When L10 VPt is calculated with r2SCAN (remark: With all its spins parallel, the crystal lies 43 meV per spin above this order in r2SCAN, which is far less than in the model. So its spins don't follow the model, and none of these values can be relied on), the average vanadium spin moment with its induced spin polarisation included is 1.03 μB.

When Cs2TcI5Cl (I4mm) is calculated with r²SCAN+rVV10, the average technetium spin moment with its induced spin polarisation included is 3 μB.